La4Ir2Ag (#166) was studied in r²SCAN+rVV10, where its η_Q(Ag) equals 0.00.

Within r2SCAN, HfNbIr2 (#123) is found to have a η_Q(Hf) of 0.00, an electric field gradient V_zz at Nb of 0.68 ×10²¹ V/m² and a η_Q(Nb) of 0.00.

Within r2SCAN, La3SnSi (#65) is found to have a η_Q(Sn) of 0.78, an electric field gradient V_zz at Si of 2.59 ×10²¹ V/m² and a η_Q(Si) of 0.27.

AlV2O4 (I41/amd) was studied in r²SCAN+U, where its η_Q(Al) equals 0.00, its electric field gradient V_zz at V equals -4.39 ×10²¹ V/m² and its η_Q(V) equals 0.61.

Pd4Pt3Ag (#12) was studied in r2SCAN, where its η_Q(Ag) equals 0.18.

Within r2SCAN, Mn2GaSe4 (#227) is found to have a η_Q(Se) of 0.00.

Within r2SCAN, CaLaY2 (#166) is found to have a η_Q(Y) of 0.00.

Ti3AuH3 (#223) was studied in r2SCAN, where its η_Q(H) equals 0.00, its H quadrupolar coupling magnitude equals 0.023 MHz and its highest H NQR frequency equals 0.017 MHz.